[r2SCAN+rVV10] NbTe2Cl5 in P-1 (remark: the magnetic order is undecided): total magnetic moment per atom = 0.00 μB per atom
[PBEsol, at 300 K with vibrations] KBa2BiO in P4/mmm: finite-temperature volume V at 300 K (DFT-PBEsol, vibrations included) = 31.11 Å³ per atom